formula	symmetry	method	lowest optical phonon frequency at Γ (imaginary shown as negative) [1/cm]
Al2Ga3PSb4	R3m	r2SCAN	36.36
CdNaCl3	Pm-3m	CHGNet 0.3.0 (machine-learned potential)	-94.44